Q: What does MACE-MPA-0 (machine-learned potential) give for Ga5PtZr3 [No. 189]?
A: The incompressibility is 124 GPa.